cobalt molybdenum nitride CoMoN2 (P63mc); r2SCAN (remark: another spin order may be lower); total spin moment per formula unit 2.71 μB
orthorhombic BiNbO4; r2SCAN; total spin moment per formula unit 0.00 μB
Ti2Cl5 (Cm); r2SCAN+U+rVV10 (remark: the magnetic order is undecided); total spin moment per formula unit 3.00 μB
NaAs4O6Br (R3m); vdW-DF3-opt2; total spin moment per formula unit 0.00 μB
VSeS3 (P-1); r2SCAN+rVV10; total spin moment per formula unit 0.00 μB
chromium vanadium selenide Cr2V3Se6 (R-3); r2SCAN; total spin moment per formula unit 9.00 μB
intermetallic TiV2W2 (P21/m); r2SCAN; total spin moment per formula unit 0.00 μB
lanthanum chromium germanide LaCr9Ge4 (I4/mcm); PBE; total spin moment per formula unit 0.00 μB
intermetallic CoNi6AgAl8 (Cmmm); PBEsol; total spin moment per formula unit 0.32 μB
Co6NiPd (Pmm2); HSE06 (remark: doubtful: the cells may be in different spin or electronic states, so their differences needn't come from the stated change; another spin order may be lower); total spin moment per formula unit 12.30 μB
KClO3 phase II; r2SCAN; total spin moment per formula unit 0.00 μB
sodium iron oxide Na3FeO4 (P2/c); r2SCAN+U; total spin moment per formula unit 0.00 μB
intermetallic ReCuPt4Ga2 (R-3m); r2SCAN (remark: doubtful; another spin order may be lower); total spin moment per formula unit 2.15 μB
magnesium nickel boride Mg2Ni6B (Fm-3m); r2SCAN; total spin moment per formula unit 0.57 μB
magnesium iron vanadium oxide MgFeV2O8 (P-1); r2SCAN+U; total spin moment per formula unit 0.00 μB
antiperovskite Mn3CuN (Pm-3m); r2SCAN (remark: the magnetic order is undecided); total spin moment per formula unit 10.69 μB
intermetallic ScFeAu4 (P4/mmm); PBEsol+SOC (remark: another spin order may be lower); total spin moment per formula unit 3.10 μB
tin arsenide Sn4As (R-3m); optB86b-vdW; total spin moment per formula unit 0.00 μB
ReSi23O48 (P1); r2SCAN (remark: the magnetic order is undecided); total spin moment per formula unit 1.00 μB
chromium gallium boride CrGaB (Cmcm); PBE; total spin moment per formula unit 0.00 μB
TiTaO4 (P21212); PBEsol (remark: another spin order may be lower); total spin moment per formula unit 0.91 μB
K2PbVCl8 (P2/m); r2SCAN+U+rVV10; total spin moment per formula unit 0.00 μB
LiSrAlSb2 (P2/m); r2SCAN; total spin moment per formula unit 0.00 μB
titanium iron cobalt silicide TiFeCoSi (P4222); OFR2 (remark: another spin order may be lower); total spin moment per formula unit 0.98 μB
Sr16BeCr7W8O48 (I4/m); r2SCAN+U; total spin moment per formula unit 8.0 μB
intermetallic AcHg2In (Fm-3m); r2SCAN; total spin moment per formula unit 0.00 μB
Mg2Ti5C2N5 (Immm); r2SCAN; total spin moment per formula unit 0.00 μB
intermetallic Ni2PtMn (P4/mmm); r2SCAN; total spin moment per formula unit 5.47 μB
Li15Pb4 (I-43d); r2SCAN; total spin moment per formula unit 0.00 μB
intermetallic Fe4Co5Pt (Cmmm); PBEsol (remark: another spin order may be lower); total spin moment per formula unit 19.29 μB
Mn2AuCuN (P4/mmm); r2SCAN; total spin moment per formula unit 0.00 μB
Ti2RuO5 (Cc); r2SCAN+U; total spin moment per formula unit 0.00 μB